Computed values

Ba4Zr3TiO12 (space group P4/mmm) was studied in DFT (r2SCAN) (remark: has imaginary modes), where its ion-clamped dielectric constant equals 4.80, its refractive index equals 2.19, its birefringence Δn equals 0.012, its normal-incidence reflectivity from ε_∞ equals 0.139, its α_el equals 38.3 Å³ per formula unit and its highest LO frequency of the IR-active modes equals 730 cm-1. monoclinic Fe5O7 (space group Cm) was studied in hybrid DFT (HSE06), where its ion-clamped dielectric constant equals 6.80, its refractive index equals 2.61, its birefringence Δn equals 0.274, its normal-incidence reflectivity from ε_∞ equals 0.199 and its α_el equals 18.5 Å³ per formula unit. Within hybrid DFT (HSE06), hexagonal W3Te2Se4 (space group P-6m2) is found to have an ion-clamped dielectric constant of 11.9, a refractive index of 3.45, a birefringence Δn of 1.464, a normal-incidence reflectivity from ε_∞ of 0.303 and an α_el of 38.6 Å³ per formula unit. Within hybrid DFT (HSE06), MgAgAs-type NiLuSb is found to have an ion-clamped dielectric constant of 15.1, a refractive index of 3.89, a birefringence Δn of 0.000, a normal-incidence reflectivity from ε_∞ of 0.349 and an α_el of 11.9 Å³ per formula unit. Within hybrid DFT (HSE06), monoclinic Mn3La2Sb3O14 (space group C2/m) is found to have an ion-clamped dielectric constant of 4.12, a refractive index of 2.03, a birefringence Δn of 0.080, a normal-incidence reflectivity from ε_∞ of 0.116 and an α_el of 34.0 Å³ per formula unit. CaMg2Sb2 (space group P-3m1) was studied in hybrid DFT (HSE06), where its ion-clamped dielectric constant equals 8.92, its refractive index equals 2.99, its birefringence Δn equals 0.057, its normal-incidence reflectivity from ε_∞ equals 0.248 and its α_el equals 24.4 Å³ per formula unit. rhombohedral ZnDyPO (space group R-3m) was studied in DFT (r2SCAN), where its ion-clamped dielectric constant equals 7.68, its ionic dielectric constant equals 9.77, its refractive index equals 2.77, its birefringence Δn equals 0.144, its normal-incidence reflectivity from ε_∞ equals 0.221 and its α_el equals 10.8 Å³ per formula unit. Within hybrid DFT (HSE06), epsilon-GaTe (space group P-6m2) is found to have an ion-clamped dielectric constant of 8.25, a refractive index of 2.87, a birefringence Δn of 0.410, a normal-incidence reflectivity from ε_∞ of 0.234 and an α_el of 10.3 Å³ per formula unit. In experiments on GaTe (C2/m), the electronic permittivity is 6.2. scheelite-type potassium perruthenate was studied in PBEsol+U, where its ion-clamped dielectric constant equals 3.67, its ionic dielectric constant equals 3.49, its refractive index equals 1.92, its birefringence Δn equals 0.003, its normal-incidence reflectivity from ε_∞ equals 0.099 and its α_el equals 11.3 Å³ per formula unit. trigonal GeSb4S7 (space group P-3m1) was studied in r²SCAN and r²SCAN+rVV10 (remark: has imaginary modes), where its ion-clamped dielectric constant equals 17.2, its refractive index equals 4.15, its birefringence Δn equals 1.296, its normal-incidence reflectivity from ε_∞ equals 0.374, its α_el equals 57.0 Å³ per formula unit and its highest LO frequency of the IR-active modes equals 282 cm-1. cubic NbCsN2 (space group Fd-3m) was studied in DFT (r2SCAN) (remark: has imaginary modes), where its ion-clamped dielectric constant equals 6.57, its refractive index equals 2.56, its birefringence Δn equals 0.000, its normal-incidence reflectivity from ε_∞ equals 0.192, its α_el equals 13.6 Å³ per formula unit and its highest LO frequency of the IR-active modes equals 933 cm-1. Within DFT (r2SCAN), monoclinic CdAg4Ge2S7 (space group Cc) is found to have an ion-clamped dielectric constant of 6.63, an ionic dielectric constant of 3.40, a refractive index of 2.57, a birefringence Δn of 0.099, a normal-incidence reflectivity from ε_∞ of 0.194 and an α_el of 49.4 Å³ per formula unit.